DFT results

Sc3AgRh2Ge3 (Amm2) / r2SCAN / cell volume V 306.8 Å³ / number of formula units Z 2
Al2PAs (R3m) / GFN1-xTB (tight binding) / cell volume V (hexagonal axes) 516.1 Å³ / number of formula units Z 6